First-principles data

compound, symmetry, theory, calculated band gap [eV]
BaSrScAlPo5, Pnma, HSE, 1.17
rhombohedral calcium orthotellurate, R-3, DD-r²SCANH with spin-orbit coupling, 6.66